Calculated properties

rhombohedral CsSbF6 (space group R-3) | r2SCAN | nearest neighbours (Sb–F): 1.90 Å | nearest neighbours (Cs–F): 3.11 Å
orthorhombic TiAsS (space group Immm) | r2SCAN | nearest neighbours (As–As): 2.41 Å | nearest neighbours (Ti–S): 2.46 Å
MnRuRh6 (space group P4/mmm) | r2SCAN | nearest neighbours (Rh–Rh): 2.65 Å | nearest neighbours (Ru–Rh): 2.67 Å | nearest neighbours (Mn–Rh): 2.69 Å
monoclinic CaY4S4 (space group C2/m) | r2SCAN | nearest neighbours (Y–S): 2.73 Å | nearest neighbours (Ca–S): 2.74 Å
BaZrAs (space group P4/nmm) | r2SCAN+rVV10 | nearest neighbours (Zr–As): 2.82 Å | nearest neighbours (Ba–As): 3.35 Å
rhombohedral CsCo2AsBr8 (space group R-3) | r2SCAN+U+rVV10 | nearest neighbours (Co–Br): 2.34 Å | nearest neighbours (As–Br): 2.66 Å | nearest neighbours (Cs–Br): 3.84 Å
Pt2VAl (space group P4/mmm) | r2SCAN | nearest neighbours (Pt–Al): 2.61 Å | nearest neighbours (Pt–V): 2.79 Å
cubic Cs4CaU3O12 (space group Im-3m) | r2SCAN | nearest neighbours (U–O): 1.95 Å | nearest neighbours (Ca–O): 2.46 Å | nearest neighbours (Cs–O): 3.12 Å
rhombohedral K3Bi3MnSe8 (space group R-3m) | r2SCAN+rVV10 | nearest neighbours (Mn–Se): 2.56 Å | nearest neighbours (Bi–Se): 2.92 Å | nearest neighbours (K–Se): 3.23 Å
monoclinic Y3Co4Ga2 (space group C2/m) | r2SCAN | nearest neighbours (Co–Co): 2.37 Å | nearest neighbours (Co–Ga): 2.43 Å | nearest neighbours (Y–Co): 2.67 Å
monoclinic SnMoF5 (space group C2/c) | r2SCAN+U | nearest neighbours (Mo–F): 2.06 Å | nearest neighbours (Sn–F): 2.15 Å
chalcopyrite ZnGeN2 | r2SCAN | nearest neighbours (Ge–N): 1.86 Å | nearest neighbours (Zn–N): 2.03 Å
Li2AgScF6 (space group R3) | r2SCAN | nearest neighbours (Li–F): 1.90 Å | nearest neighbours (Sc–F): 2.01 Å | nearest neighbours (Ag–F): 2.34 Å
rhombohedral Y4Pt3 (space group R-3) | r2SCAN | nearest neighbours (Y–Pt): 2.82 Å
monoclinic K2YPuSe4 (space group P2/m) | r2SCAN+rVV10 | nearest neighbours (Y–Se): 2.88 Å | nearest neighbours (Pu–Se): 2.93 Å | nearest neighbours (K–Se): 3.26 Å
monoclinic KGaPu2Cl8 (space group P2/m) | r2SCAN+U | nearest neighbours (Pu–Cl): 2.67 Å | nearest neighbours (Ga–Cl): 2.94 Å | nearest neighbours (K–Cl): 3.05 Å